First-principles data

crystal  symmetry  system  method  defect formation enthalpy at mid-gap EF under the growth conditions most favourable to the defect [eV]
Ge3N4  P31c  In on Ge's site  the study of a defect (r2SCAN, against HSE06's band edges, with one trapped carrier's self-interaction removed)  2.05